First-principles data

Q: What does rev-vdW-DF2 give for WSTe (R3m, #160)?
A: The cell volume V (hexagonal axes) is 398.8 Å³ and the number of atoms in the cell is 18.

Q: What does rVV10 give for C4H9NS3 (P212121, #19)?
A: The cell volume V (Z = 4) is 808.5 Å³.

Task: estimate the DFT (PBEsol) result for Au2Sn (P63/mmc, #194).
Answer: cell volume V (6 atoms) 118.3 Å³

Q: What does r2SCAN meta-GGA give for Nb3AsTe3 (P63/m, #176)?
A: The cell volume V (14 atoms) is 341.6 Å³.

Task: estimate the MACE-MPA-0 (machine-learned potential) result for MoNi (Pmma, #51).
Answer: cell volume V 52.58 Å³, number of atoms in the cell 4 and volume per atom 13.14 Å³

Task: estimate the SevenNet-l3i5 (machine-learned potential) result for weberite-type La3TaO7 (Cmcm, #63).
Answer: cell volume V 671.5 Å³ and number of atoms in the cell 44

Q: What does r2SCAN meta-GGA give for Ba2ZrTiN4 (P4/nmm, #129)?
A: The cell volume V is 273.9 Å³ and the number of formula units Z is 2.

Q: What does r2SCAN meta-GGA give for Zn2SiSeS3 (P1, #1)?
A: The cell volume V is 145.9 Å³, the number of atoms in the cell is 7 and the volume per atom is 20.85 Å³.

Task: estimate the B3LYP result for MnSn2 (I4/mcm, #140).
Answer: cell volume V (Z = 4) 295.1 Å³ and volume per atom 24.59 Å³

Q: What does DFT (PBEsol) give for ZrSe2 (P21/c, #14)?
A: The cell volume V is 272.6 Å³ and the number of formula units Z is 4.

Task: estimate the optB88-vdW result for PbZnSSe (P-6m2, #187).
Answer: cell volume V 245.1 Å³, number of atoms in the cell 8 and volume per atom 30.64 Å³

Task: estimate the HSE06 hybrid DFT result for BaSr7Ti12O32 (Cm, #8).
Answer: cell volume V 1390 Å³, number of formula units Z 2 and volume per atom 13.37 Å³

Q: What does DFT (PBEsol) give for TaW (Cmme, #67)?
A: The cell volume V (8 atoms) is 132.9 Å³ and the volume per atom is 16.62 Å³.

Task: estimate the HSE06 hybrid DFT result for Li4CuNCl2 (Immm, #71).
Answer: cell volume V 250.1 Å³ and number of atoms in the cell 16

Task: estimate the r2SCAN+rVV10 result for LiIrTe2 (P-3m1).
Answer: cell volume V (Z = 1) 86.16 Å³

Q: What does vdW-DF-C09 give for FeBr2 (P42/mnm, #136) (remark: not the ground state)?
A: The cell volume V (6 atoms) is 138.7 Å³.

Task: estimate the PET-OMat-S (machine-learned potential) result for Ti4Pt3NiGe4 (R3m).
Answer: cell volume V (hexagonal axes, Z = 3) 621.4 Å³

Task: estimate the MACE-MPA-0 (machine-learned potential) result for AlInGa2O6 (R3, #146).
Answer: cell volume V (hexagonal axes) 312.1 Å³, number of atoms in the cell 30 and volume per atom 10.40 Å³

Task: estimate the r2SCAN meta-GGA result for ReO3-type CaHfF6.
Answer: cell volume V (32 atoms) 615.4 Å³

Q: What does DFT-LDA give for Ga3B2NP4 (R3m, #160)?
A: The cell volume V (hexagonal axes) is 434.6 Å³, the number of formula units Z is 3 and the volume per atom is 14.49 Å³.

Task: estimate the PET-OMat-S (machine-learned potential) result for Na2SrSiSe4 (I-42m, #121).
Answer: cell volume V 444.9 Å³ and number of formula units Z 2

Task: estimate the DFT (PBEsol) result for Na2Li2TiS2O2 (C2/m, #12).
Answer: cell volume V 245.0 Å³ and number of atoms in the cell 18

Task: estimate the DFT (PBEsol) result for vacancy-ordered double perovskite Rb2PtCl6.
Answer: cell volume V (36 atoms) 969.9 Å³

Q: What does DFT (PBEsol) give for In3PAs2 (Imm2, #44)?
A: The cell volume V (Z = 2) is 327.2 Å³ and the volume per atom is 27.27 Å³.

Task: estimate the r2SCAN meta-GGA result for CrCoB3 (Cmcm, #63).
Answer: cell volume V (Z = 4) 153.6 Å³

Q: What does PET-OMAD-S (machine-learned potential) give for PtAg2 (Fm-3m, #225)?
A: The cell volume V (12 atoms) is 234.6 Å³ and the volume per atom is 19.55 Å³.

Task: estimate the PET-OMat-S (machine-learned potential) result for PtFe6Ni7 (P4/mmm, #123).
Answer: cell volume V (14 atoms) 162.4 Å³

Q: What does r2SCAN+rVV10 give for Hf2PdSi2 (Immm, #71)?
A: The cell volume V (Z = 2) is 163.5 Å³.

Q: What does r2SCAN+D3(BJ)-ATM give for RbAlSbH (P3m1, #156)?
A: The cell volume V is 105.3 Å³ and the number of formula units Z is 1.

Q: What does r2SCAN meta-GGA give for zinc-blende MgSe?
A: The cell volume V (Z = 4) is 209.4 Å³ and the volume per atom is 26.18 Å³.

Q: What does DFT-LDA give for SnZnO2 (R-3m, #166)?
A: The cell volume V (hexagonal axes) is 344.9 Å³ and the number of atoms in the cell is 24.

Q: What does r2SCAN+D4 give for P4O6F6 (R3, #146)?
A: The cell volume V (hexagonal axes, Z = 3) is 981.6 Å³.